| Formula | Symmetry | Method | Result |
|---|---|---|---|
| Ge₃Si₂C₃ | Pm | DFT (PBEsol) | conventional cell volume (Z = 1) 110.0 Å³ |
| YHf2Al4 | I4/mmm | r2SCAN meta-GGA | unit cell volume 280.9 Å³; number of atoms in the cell 14 |
| KBaBi(BO3)2 | R-3m | r²SCAN+rVV10 | cell volume V (hexagonal axes) 945.8 Å³; number of formula units Z 6 |
| TaRuIrCo | Pmmm | DFT (PBE) | unit cell volume (4 atoms) 56.18 Å³ |
| Ca₂PtAl₃ | P6₃/mmc | r2SCAN meta-GGA | conventional cell volume 236.8 Å³; number of atoms in the cell 12 |
| HfTi₂Pt₉ | P-3m1 | r²SCAN+SOC | unit cell volume 184.7 Å³; number of formula units Z 1 |
| CaBi | P6₃/mmc | r2SCAN meta-GGA | cell volume (Z = 2) 139.1 Å³ |
| HfPtSe₄ | P2/m | PBE+D3(BJ) | cell volume V (Z = 1) 134.3 Å³ |